First-principles data

ensemble Monte Carlo (on r²SCAN's valleys corrected by HSE06, with an input set by hand) predicts that tetragonal Cu2BeGeS4 (space group I-42m) (bands: hse06, direction: fastest, kelvin: 300, field: 100, length: 50, screening: 0.0072) (remark: with an input chosen by hand) has a μe along the field (Monte Carlo) of 380 cm² V⁻¹ s⁻¹.